Within r2SCAN+rVV10, C4H2CdN2O2 (C2/c) is found to have an electron band mass of 10.00 m0.